DFT results

Compound & Symmetry & Theory & Imaginary part of the dielectric constant due to interband transitions at 3 eV & Imaginary part of the dielectric constant due to interband transitions at 5 eV \\
\hline
Mg-Ag-Au compound Mg$_{2}$Ag$_{2}$Au & No. 12 & DFT-r2SCAN & 6.6 & 3.1 \\